Calculated properties

Within EAM (force field), CoNi2Cu in I-4m2, tetragonal is found to have a conventional cell volume (Z = 2) of 89.40 Å³ and a volume per atom of 11.17 Å³.
Ca4SmO(BO3)3 in Cm, monoclinic was studied in r2SCAN+rVV10, where its conventional cell volume (36 atoms) equals 448.6 Å³.
Within r2SCAN+rVV10, Pb2InI5 in I4/mcm is found to have a conventional cell volume of 1183 Å³ and a number of atoms in the cell of 32.
gamma-Ba4Ta2O9 in P63/m, hexagonal was studied in DFT-r2SCAN, where its conventional cell volume (30 atoms) equals 531.6 Å³.
Li4BaCd in R-3m, rhombohedral was studied in r2SCAN+rVV10, where its conventional cell volume (hexagonal axes, Z = 6) equals 1016 Å³ and its volume per atom equals 28.21 Å³.
Within PET-OMAD-S (machine-learned potential), AuGaTe2 in R-3m is found to have a conventional cell volume (hexagonal axes) of 283.1 Å³ and a number of formula units Z of 3.
Within r2SCAN+rVV10, Cu5InTe4 in P1, triclinic is found to have a conventional cell volume (10 atoms) of 230.2 Å³.
CsK4H5 in C2/m, monoclinic was studied in DFT (LDA), where its conventional cell volume equals 427.6 Å³, its number of formula units Z equals 2 and its volume per atom equals 21.38 Å³.
NbReSi4 in P-1, triclinic was studied in DFT-PBE, where its conventional cell volume (Z = 1) equals 83.23 Å³ and its volume per atom equals 13.87 Å³.
Within DFT-r2SCAN, RbCuC2 in P42/mmc, tetragonal is found to have a conventional cell volume (8 atoms) of 199.7 Å³.
Within DFT-PBEsol, CoPd3S4 in P42/m, tetragonal is found to have a conventional cell volume of 257.3 Å³ and a number of formula units Z of 2.
Within DFT-r2SCAN, Mn2ZnAl in I4/mmm, tetragonal is found to have a conventional cell volume (Z = 2) of 109.0 Å³.
Within PET-MAD-S 1.6+D3(BJ) (machine-learned potential), In2Ga2S3Se in P3m1 is found to have a conventional cell volume of 196.3 Å³ and a number of formula units Z of 1.
S in P3121, trigonal was studied in r2SCAN+D4, where its conventional cell volume equals 76.05 Å³ and its number of atoms in the cell equals 3.
Within DFT-PBEsol, CsGeI3 in P4/mbm, tetragonal is found to have a conventional cell volume of 401.7 Å³ and a number of atoms in the cell of 10.
CaAl2HfO6 in P4/mmm, tetragonal was studied in MACE-MPA-0+D3(BJ) (machine-learned potential), where its conventional cell volume (10 atoms) equals 97.68 Å³ and its volume per atom equals 9.768 Å³.
Within rigid-ion Morse (force field), BaSr2Ti3O9 in P-3m1, trigonal is found to have a conventional cell volume (Z = 1) of 184.9 Å³ and a volume per atom of 12.33 Å³.
Ga2GeTe in Pmn21 was studied in DFT-r2SCAN, where its conventional cell volume equals 213.5 Å³, its number of atoms in the cell equals 8 and its volume per atom equals 26.69 Å³.
Pb2LuTaO6 in Fm-3m, cubic was studied in DFT-HSE06, where its conventional cell volume (40 atoms) equals 570.8 Å³.
Within DFT (LDA), InAlBN3 in P3m1, trigonal is found to have a conventional cell volume (Z = 1) of 61.61 Å³.
Within DFT-r2SCAN, LaZn3As3 in Pnma, orthorhombic is found to have a conventional cell volume of 598.1 Å³ and a number of atoms in the cell of 28.
rock-salt ZrS in Fm-3m was studied in DFT-r2SCAN, where its conventional cell volume (Z = 4) equals 142.6 Å³.
ZrCoCu in Cmcm, orthorhombic was studied in DFT-r2SCAN, where its conventional cell volume equals 173.5 Å³, its number of atoms in the cell equals 12 and its volume per atom equals 14.46 Å³.
Within r2SCAN+D4, GeSiAs in R-3m, rhombohedral is found to have a conventional cell volume (hexagonal axes) of 411.5 Å³ and a number of atoms in the cell of 18.
Within DFT-PBEsol, VB2 in R-3m, rhombohedral is found to have a conventional cell volume (hexagonal axes, Z = 6) of 147.2 Å³.
Within DFT-r2SCAN, La3O3(O2)2 in C2/m, monoclinic is found to have a conventional cell volume (40 atoms) of 611.6 Å³ and a volume per atom of 15.29 Å³.
Within DFT-r2SCAN, Pd4CuSi3 in P4/mmm, tetragonal is found to have a conventional cell volume (Z = 1) of 109.6 Å³.
Dy5S7 in C2/m, monoclinic was studied in DFT-r2SCAN, where its conventional cell volume equals 545.3 Å³ and its number of formula units Z equals 2.
Within vdW-DF2, NbF4 in I4/mmm is found to have a conventional cell volume of 140.9 Å³, a number of formula units Z of 2 and a volume per atom of 14.09 Å³.
Ag2CdVTe4 in I-42m was studied in DFT-PBEsol, where its conventional cell volume (16 atoms) equals 487.8 Å³.
Ti2NbRu in P4/mmm, tetragonal was studied in DFT-r2SCAN, where its conventional cell volume (Z = 1) equals 63.80 Å³.
RuCoAl2 in P4mm, tetragonal was studied in DFT-PBE, where its conventional cell volume equals 152.5 Å³ and its number of atoms in the cell equals 12.